Computed values

At the HSE06+SOC level, MgSrBaAsP (#36) shows a carrier concentration n = p in the undoped material at 900 K of 3.9e+15 per cm³.